Calculated properties

r2SCAN+rVV10 with HSE06 band edges gives P21/c NdSe2(100) on F-43m InP(100) (remark: 4f levels left out) a valence offset (film less substrate) of -0.0168 eV and a conduction offset (film less substrate) of -0.955 eV. r2SCAN+rVV10 with HSE06 band edges gives FeAs₂ (001) on a CdTe (110) substrate a valence offset (film less substrate) of 0.38 eV and a conduction offset (film less substrate) of 0.41 eV. r2SCAN+rVV10 with HSE06 band edges predicts that Al₄C₃ (0001) on a hexagonal GaN (0001)A substrate, coincidence cell 2 has a valence offset (film less substrate) of 1.42 eV and a conduction offset (film less substrate) of 0.364 eV. r2SCAN+rVV10 with HSE06 band edges predicts that KTbS₂ (101̄4) on a Cu₂ZnSiTe₄ (001) substrate (remark: 4f levels left out) has a valence offset (film less substrate) of -1.70 eV and a conduction offset (film less substrate) of 0.56 eV. r2SCAN+rVV10 with HSE06 band edges gives I-42m Cu2ZnGeSe4(101) on I-42d CuInSe2(101) a valence offset (film less substrate) of 0.270 eV and a conduction offset (film less substrate) of 0.324 eV. r2SCAN+rVV10 with HSE06 band edges gives Fm-3m BaO(100) on R-3m CaGa2As2(10-14) a valence offset (film less substrate) of -3.46 eV and a conduction offset (film less substrate) of -0.635 eV. r2SCAN+rVV10 with HSE06 band edges predicts that AlP (111)B on an Ag₃PSe₄ (010) substrate, coincidence cell 2 has a valence offset (film less substrate) of -0.455 eV and a conduction offset (film less substrate) of 0.483 eV. r2SCAN+rVV10 with HSE06 band edges gives Fm-3m RbF(100) on P4/nmm LaCuOSe(102) a valence offset (film less substrate) of -5.73 eV and a conduction offset (film less substrate) of -0.610 eV.